{"compound": "CrAl", "space_group": "No. 65", "system": "no spin", "method": "r²SCAN", "ρ [g/cm^3]": 5.14, "E_coh [eV per atom]": 3.44, "total density of states (TDOS) at E_F [per eV per atom]": 0.66}
{"compound": "Cu2AuTaTe4", "space_group": "No. 111", "method": "HSE", "computed bandgap [eV]": 1.5}
{"compound": "body-centered cubic tantalum", "system": "+0.5% biaxial strain in the (001) plane", "method": "GGA-PBEsol", "resistivity ρ at 300 K [uOhm cm]": 13, "measured": "unstrained Ta (Im-3m): resistivity 12.5 μΩ cm"}
{"compound": "NaCdP", "space_group": "No. 62", "method": "r²SCAN", "ρ [g/cm^3]": 4.41, "decomposition energy ΔE_d (compound minus competing phases) [meV/atom]": -96, "E_coh [eV per atom]": 2.30}
{"compound": "TaS2 (tantalum disulfide)", "space_group": "No. 166", "system": "atomically thin sheet, 3 layers", "method": "PBE+D3(BJ)", "energy of cleavage [J m-2]": 0.6}
{"compound": "Cs5GdO4", "space_group": "Pmmn", "method": "r²SCAN", "ρ [g/cm^3]": 5.05, "decomposition energy ΔE_d (compound minus competing phases) [meV/atom]": 24, "E_coh [eV per atom]": 3.65}
{"compound": "Cs3CuAg2P2", "space_group": "C2/m", "method": "r²SCAN", "volume per atom [Å3/atom]": 31}
{"compound": "AuAg2Pd", "space_group": "No. 187", "method": "PET-OMat-S (machine-learned potential)", "Hill-averaged shear modulus G_H [GPa]": 31.34, "isotropic Young's modulus in the Voigt–Reuss–Hill (VRH) scheme [GPa]": 86.23, "C11 [GPa]": 163.2, "C12 [GPa]": 103.1, "C13 [GPa]": 82.01, "C33 [GPa]": 181.5}